First-principles data

| crystal | space group | theory | result |
|---|---|---|---|
| Pt4InBi12 | Im-3 | r2SCAN+rVV10 | unit cell volume (Z = 2) 965.9 Å³ |
| CsRb2Ag3As2 | R-3m | DFT-r2SCAN | unit cell volume (hexagonal axes, Z = 3) 741.3 Å³ |
| BaIn₂Ga | Amm2 | DFT-r2SCAN | unit cell volume 458.4 Å³; number of atoms in the cell 16 |
| Mg3Ta2O8 | R-3m | r2SCAN+rVV10 | unit cell volume (hexagonal axes) 461.8 Å³; number of atoms in the cell 39 |
| CsRbTeCl₄Br₂ | I4̄m2 | DFT-r2SCAN | unit cell volume (Z = 2) 601.9 Å³ |
| PbSi₄Ge₅ | I4̄m2 | GFN1-xTB (tight binding) | unit cell volume 494.6 Å³; number of formula units Z 2 |
| NiAgCu₂ | I4̄m2 | vdW-DF | unit cell volume (8 atoms) 112.1 Å³ |
| Sc₅InN₆ | Cmmm | DFT-r2SCAN | unit cell volume 280.4 Å³; number of formula units Z 2 |
| hexagonal La₂O₃ | P3̄m1 | DFT-PBEsol | unit cell volume 79.69 Å³; number of atoms in the cell 5 |
| TaTi₃Mn₈Al₄ | Pm3̄m | SevenNet-0 (machine-learned potential) | unit cell volume 212.6 Å³; number of atoms in the cell 16 |
| Ru | Fm-3m | EAM (force field) | unit cell volume 57.25 Å³; number of atoms in the cell 4; volume per atom 14.31 Å³ |
| Sr2Au2Sb | Immm | r2SCAN+rVV10 | unit cell volume 270.4 Å³; number of formula units Z 2 |